Calculated properties

Task: estimate the r2SCAN result for hexagonal strontium palladium silicide (SrPdSi) in P6_3/mmc.
Answer: net moment per formula unit 0.00 μB

Q: What does r2SCAN+rVV10 give for rhombohedral CsTaB6O12 in R-3?
A: The net moment is 0.00 μB/formula unit.

Task: estimate the HSE06 result for cubic thorium oxide (ThO2) in Fm-3m.
Answer: total spin moment 0.00 μB/formula unit

Q: What does PBEsol give for rhombohedral intermetallic Co4Cu in R-3m (remark: another spin order may be lower)?
A: The total magnetic moment is 6.34 μB per formula unit.

Q: What does r2SCAN give for orthorhombic strontium palladium phosphide (Sr3Pd2P3) in Cmcm?
A: The total spin moment per formula unit is 0.00 μB.

Task: estimate the r2SCAN+U result for orthorhombic strontium iron oxide (SrFe3O5) in Cmcm.
Answer: net magnetisation per formula unit 0.00 μ_B

Q: What does OFR2 give for trigonal intermetallic Co2Pt7 in P-31m?
A: The magnetic moment is 5.80 μB/formula unit.

Task: estimate the PBE result for hexagonal intermetallic UPdGa in P-62m.
Answer: magnetic moment per formula unit 2.27 μB

Task: estimate the HSE06+D3 result for monoclinic Ag2CdSiTe3S in Cm.
Answer: total magnetic moment per formula unit 0.00 μB

Task: estimate the r2SCAN result for CsRb3Fe2O4 in Amm2 (remark: another spin order may be lower).
Answer: total magnetic moment 8.0 μB/formula unit

Task: estimate the r2SCAN result for PtNi4In in P-6m2 (remark: another spin order may be lower).
Answer: total magnetic moment per formula unit 1.17 μB

Q: What does r2SCANh give for Bi15Sc16GaO48 in R3?
A: The magnetic moment is 0.00 μB/formula unit.

Q: What does OFR2 give for Mn3Si in Pm-3n?
A: The net moment is 0.00 μB/formula unit.

Task: estimate the r2SCAN+rVV10 result for Fe2Se3S in P21.
Answer: magnetic moment per formula unit 0.00 μB

Task: estimate the r2SCAN+rVV10 result for KBrF2 in P4/mmm.
Answer: net magnetisation per formula unit 0.00 μ_B

Q: What does r2SCAN give for MgIr3 in P63/mmc?
A: The total magnetic moment is 0.00 μB per formula unit.

Task: estimate the r2SCAN+rVV10 result for tetragonal manganese iron germanide (Mn5FeGe2) in P-4m2.
Answer: net magnetisation per formula unit 3.30 μ_B

Q: What does r2SCAN give for CuTaN2 in P21/m?
A: The net magnetic moment is 0.00 μB/formula unit.

Task: estimate the r2SCAN+U result for ScV2O4 in I41/amd.
Answer: total spin moment 0.00 μB per formula unit

Task: estimate the r2SCAN result for rhombohedral manganese iron vanadium oxide (MnFeV2O6) in R3 (remark: another spin order may be lower).
Answer: total spin moment per formula unit 12.67 μB

Q: What does r2SCAN give for orthorhombic Hf3C2N in Immm?
A: The magnetic moment is 0.00 μB/formula unit.

Q: What does LDA give for trigonal strontium ruthenium aluminum oxide (SrRuAlO6) in P312?
A: The net magnetic moment is 0.42 μB per formula unit.

Task: estimate the r2SCAN result for monoclinic barium lutetium sulfide (BaLu2S4) in P2/m.
Answer: net magnetic moment 0.00 μB per formula unit

Task: estimate the r2SCAN+rVV10 result for hexagonal sodium lithium telluride (NaLiTe) in P6_3mc.
Answer: net moment 0.00 μB/formula unit

Q: What does r2SCAN+U+rVV10 give for rhombohedral lutetium manganese iron oxide (LuMnFeO4) in R3m?
A: The net magnetisation per formula unit is 0.00 μ_B.

Task: estimate the r2SCAN result for cubic NaY3GeS3 in I4_132.
Answer: total magnetic moment 0.00 μB/formula unit

Task: estimate the r2SCAN+rVV10 result for RbKNa2Bi2Si2O7(CO3)2 in P-1.
Answer: total spin moment 0.00 μB per formula unit

Task: estimate the r2SCAN result for tetragonal YFeSiH in P4/nmm.
Answer: net moment 0.00 μB/formula unit

Q: What does r2SCAN+rVV10 give for rhombohedral barium arsenide (Ba2As) in R-3m?
A: The net magnetic moment is 0.91 μB/formula unit.

Task: estimate the HSE06 result for rhombohedral CsTlTi4V6O24 in R-3.
Answer: net magnetic moment 0.00 μB/formula unit

Q: What does r2SCAN give for SrAl12O19 in P63mc?
A: The net moment per formula unit is 0.00 μB.

Task: estimate the PBEsol result for monoclinic beryllium aluminum sulfide (Be2Al2S5) in C2.
Answer: net moment 0.00 μB/formula unit